Simulation summary

LaFe2Si2 [I4/mmm, #139] | r²SCAN | total magnetic moment per atom: 0.00 μ_B/atom
Fe4O3F5 [Cmcm, #63], T = 600 K | r2SCAN+U | a-axis lattice thermal conductivity of a single 100 nm grain: 2.7 W m-1 K-1 | b-axis lattice thermal conductivity of a single 100 nm grain: 3.7 W m-1 K-1 | κL along c in a single 100 nm grain: 3.5 W m-1 K-1
Pd2PtAl2 [C2] | HSE | average volume per atom: 15.2 Å³ per atom
roquesite (CuInS2) | HSE06+SOC | ni(900 K): 2.8e+16 cm⁻³
NaYIn2Cl6 [R3, #146] | optB88-vdW | formation energy per atom: -2.10 eV atom⁻¹
LaYO3 [Cm] | HSE | calculated band gap Eg: 5.13 eV
Ba5Rh14B10 [Fmmm, #69], (111) slab | r²SCAN | surface energy σ: 1.26 J/m2
perovskite SmScO3 | r²SCAN | highest polar longitudinal optical phonon frequency: 676 cm^-1
ZnNiGeO4 [Cmcm, #63] | r2SCAN+U | E_hull: 89 meV atom⁻¹ | volumetric mass density: 5.73 g/cm^3
bilayer with Bi2Se3 on top of WSeS | r2SCAN+rVV10 | interlayer binding energy: 15.3 meV/Å^2 | d_int: 3.38 Å | interface dipole: 0.0283 eV
Hf2Ru5B2As [P4/mbm, #127] | r²SCAN | interband imaginary permittivity ε″ at 0.5 eV: 23 | interband imaginary permittivity ε″ at 0.75 eV: 15 | interband imaginary permittivity ε″ at 1 eV: 13 | interband imaginary permittivity ε″ at 1.25 eV: 11 | interband imaginary permittivity ε″ at 1.5 eV: 14 | interband imaginary permittivity ε″ at 2 eV: 22
KCo(HCO2)3 [P6_322, #182] | r2SCAN+U and HSE06 | highest polar longitudinal optical phonon frequency: 3033 cm^-1
ScHf6Zr3N12 [P2/m, #10] | DFT-LDA | total magnetic moment per atom: 0.00 μ_B/atom
Hf4SiP [I422] | r2SCAN+D3(BJ) | formation energy per atom: -0.98 eV atom⁻¹
Cs2Mg(H2P2O7)2·2H2O [P-1, #2] | r²SCAN | electron Fröhlich parameter αe: 3.45 | electron polaron binding energy: 179 meV | electron polaron effective mass: 1.1 mₑ | Frohlich coupling strength for holes: 31.3 | effective LO phonon energy ħω_LO: 49 meV
C16H16CdO10S [C2, #5], free carriers (electrons) | HSE06+SOC (remark: The electrons are so heavy that they may hop rather than move in bands, which the calculation assumes) | Seebeck coefficient at 300 K and a carrier concentration of 1e+18 cm⁻³: -728 uV/K | Seebeck coefficient at 300 K and a carrier concentration of 1e+19 cm⁻³: -529 uV/K | Seebeck coefficient at 300 K and a carrier concentration of 1e+20 cm⁻³: -330 uV/K | Seebeck coefficient at 300 K and a carrier concentration of 1e+21 cm⁻³: -119 uV/K